Simulation summary

## ZrPO₄F in C2/c, monoclinic, promethium atom occupying a zirconium lattice site (Pm(Zr))
r2SCAN with HSE06 band edges results
remark: further charges may be stable; 4f levels left out
acceptor ionization energy (1-/0): 1.79 eV
transition level ε(1-/0) measured down from the CBM: 4.34 eV

## W₂CuYO₈ in P1̄, triclinic, nitrogen atom occupying an oxygen lattice site (N(O)), on the 2i (0.46, 0.3, 0.52) site
DD-RSH-CAM results
remark: further charges may be stable
acceptor ionization energy (1-/0): 2.43 eV
transition level ε(1-/0) measured down from the CBM: 1.04 eV

## alpha-aluminum oxide, nitrogen–vacancy defect pair (N(O)–V(O))
r²SCAN results
transition level ε(3+/4+) measured from the VBM: -0.16 eV
transition level ε(2+/3+) measured from the VBM: -0.01 eV
transition level ε(1+/2+) measured from the VBM: 1.17 eV
transition level ε(0/1+) measured from the VBM: 3.23 eV
acceptor ionization energy (1-/0): 3.93 eV

## Zr2ON2 in P1, interstitial Zr
r2SCAN with HSE06 band edges results
remark: further charges may be stable
transition level ε(3+/4+) measured from the VBM: 1.47 eV
transition level ε(3+/4+) measured down from the CBM: 1.18 eV
transition level ε(2+/3+) measured from the VBM: 1.87 eV
transition level ε(2+/3+) measured down from the CBM: 0.78 eV
transition level ε(1+/2+) measured from the VBM: 2.19 eV
transition level ε(1+/2+) measured down from the CBM: 0.46 eV

## CdAg₂SiTe₄ in I4̄2m, tetragonal, aluminum atom occupying a silicon lattice site (Al(Si))
r2SCAN+rVV10 with HSE06 band edges results
acceptor ionization energy (1-/0): 0.04 eV
transition level ε(1-/0) measured down from the CBM: 1.07 eV

## Dy3CuGeSe7 in P63, Ni on Cu's site
r2SCAN with HSE06 band edges results
remark: 4f levels left out
transition level ε(0/1+) measured from the VBM: 0.97 eV
donor ionization energy (0/1+): 1.07 eV
acceptor ionization energy (1-/0): 1.41 eV
transition level ε(1-/0) measured down from the CBM: 0.62 eV

## Ba₄Sb₆O₁₉ in I23, cubic, silicon atom occupying an antimony lattice site (Si(Sb))
HSE06 results
remark: further charges may be stable
acceptor ionization energy (1-/0): 1.00 eV
transition level ε(1-/0) measured down from the CBM: 1.78 eV

## SbAs₃Se₆ in P2₁/m, monoclinic, arsenic self-interstitial (Asᵢ)
HSE06 results
remark: further charges may be stable
transition level ε(2+/3+) measured from the VBM: 0.79 eV
transition level ε(2+/3+) measured down from the CBM: 0.15 eV
transition level ε(1+/2+) measured from the VBM: 0.85 eV
transition level ε(1+/2+) measured down from the CBM: 0.09 eV
transition level ε(0/1+) measured from the VBM: 0.94 eV
donor ionization energy (0/1+): 0.00 eV